DFT results

| Crystal | Symmetry | Case | Theory | Remark | Result |
|---|---|---|---|---|---|
| Ta2TiO6 | #136 | (0 0 1) surface, 4.4 Å thick | r²SCAN | - | net magnetization 0.00 μ_B/atom |
| AgSb2TeS3 | #166 | - | r2SCAN+rVV10 | has imaginary modes; without LO-TO splitting | maximum zone-center phonon frequency (no LO-TO splitting) 306 cm^-1 |
| Y3Ge2S | #71 | - | r²SCAN | - | λ at the reflectance dip 450 nm; reflectance at the dip 30 % |
| Tl2NiCl5 | #123 | - | r2SCAN+U+rVV10 | - | number of electrons in occupied 6s states per Tl atom 2.0; VBM-referenced center of mass of the occupied Tl 6s partial DOS -2.73 eV; number of electrons in occupied 6p states per Tl atom 0.7; number of electrons in occupied 3d states per Ni atom 8.3; VBM-referenced center of mass of the occupied Ni 3d partial DOS -3.42 eV; number of electrons in occupied 3p states per Cl atom 5.4 |
| LiCrV(PO4)2F2 | #1 | - | r2SCAN+U | - | opposite-spin valence band edge below the VBM 1.05 eV; opposite-spin CBM relative to the overall CBM 0.87 eV |
| Li5Ni5Sn2O12 | #5 | - | r2SCAN+U | - | net magnetization 0.00 μ_B/atom |
| BaTiO3 | #38 | H_i | HSE06 | further charges may be stable; By its imaginary polar vibration the perfect crystal would distort at 0 K, and these numbers are for the undistorted form | zero-phonon line energy E_ZPL for capture of a hole by the defect with charge 0 3.33 eV; E_rel (h⁺ capture at q = 0) 1.05 eV; mean phonon energy ħω for hole capture at q = 0 82 meV; lower-bound estimate of the Huang–Rhys parameter S for hole trapping in charge state 0 12.8; classical hole capture barrier from the configuration coordinate diagram (initial charge 0) 1.24 eV; photoluminescence peak energy for radiative recombination of a valence-band hole with the defect in charge state 0 2.28 eV |
| YMgAg6 | C2/m | - | r²SCAN | - | width of the hyperbolic region 0.00 eV; mean imaginary part of the interband dielectric function from 800 to 2500 nm 39 |
| AgAlS2 | #5 | - | GGA-PBEsol | - | average distance from the Ag site to its 2 nearest neighbors 2.467 Å |
| NaNbI5Cl | #1 | - | HSE06 | - | computed minimum direct energy gap 1.234 eV |
| (NH4)2Ni(H2P2O7)2·2H2O | #2 | - | r2SCAN+U+rVV10 | - | effective density of states for holes at T = 300 K 7.5e+20 per cm³; splitting between the top valence band and the next same-spin band 0.19 eV; E_VBM − E_VBM(opposite spin) 0.06 eV |
| PtS2 | #61 | two-dimensional structure, number of layers: 1 | rev-vdW-DF2 | - | cleaving energy 0.38 J/m^2 |
| hexagonal zirconium diboride (11-20) on anosovite-type tantalum(V) nitride (110) | - | - | r2SCAN+rVV10 | - | shortest interatomic distance across the interface 1.45 Å; interfacial dipole shift -0.365 eV |
| Na4Mn2(P2O7)F6 | #13 | - | r2SCAN+U | - | bulk modulus divided by modulus of rigidity 2.38; longitudinal speed of sound 5.14 km/s; shear-wave speed cs 2.67 km/s; average speed of sound 2.99 km/s; θ_Debye 387 K; theoretical minimum κL 1.1 W m⁻¹ K⁻¹ |
| MgAl2Te2Se2 | #1 | - | r2SCAN+rVV10 | without LO-TO splitting | maximum zone-center phonon frequency (no LO-TO splitting) 365 cm^-1 |
| Al2SnSe | #122 | ε_biax = +2% in the (110) plane | r²SCAN | - | lowest ω_opt(Γ) (< 0 if imaginary) 73.98 cm^-1 |
| SiTeI2 | #33 | - | HSE06 | - | computed smallest direct band-gap energy Eg,dir 3.18 eV |
| Na2PtSe2 | #36 | As_Se, Wyckoff site 4a, (x, y, z) = (0, 0.22, 0.5), atomic chemical potentials minimizing the defect formation energy | r2SCAN with HSE06 band edges | further charges may be stable | E_form (EF at midgap) 1.17 eV |
| δ′-SrSiO3 | - | - | r²SCAN | - | electron Fröhlich coupling constant 2.72; polaron binding energy for electrons 149 meV; electron polaron effective mass 0.76 m₀; mean longitudinal optical phonon energy 53 meV |
| NiMn2O6 | C2/m | - | r2SCAN+U+rVV10 | - | magnetization 0.76 T |
| R-3m Ba3V2O8(0001) on R-3c AlF3(10-11) | - | - | r2SCAN+rVV10 | - | W_sep 0.18 J/m^2; shortest interatomic distance across the interface 2.85 Å; interfacial dipole shift -0.29 eV |
| Ba2CaLaSb2 | #115 | - | HISS | without LO-TO splitting | maximum zone-center phonon frequency (no LO-TO splitting) 172 cm^-1 |
| Sn5O2(PO4)2 | #2 | electron transport | r2SCAN+SOC | - | thermoelectric power (TEP) at 300 K with doping of 1e+18 per cubic centimetre -508 μV/K; thermoelectric power (TEP) at 300 K with doping of 1e+19 per cubic centimetre -310 μV/K; thermoelectric power (TEP) at 300 K with doping of 1e+20 per cubic centimetre -117 μV/K; thermoelectric power (TEP) at 300 K with doping of 1e+21 per cubic centimetre -33 μV/K |
| Mg3Rh3Ge | #166 | - | r²SCAN | - | ωp 3.76 eV; RMS Fermi velocity 7.33 ×10⁵ m/s; ρ0λ product 26.8 ×10⁻¹⁶ Ω m²; minimum unscreened plasma frequency 3.54 eV; highest plasma frequency ωp in any direction 3.87 eV; resistivity × MFP along the best axis 25.2 ×10⁻¹⁶ Ω m² |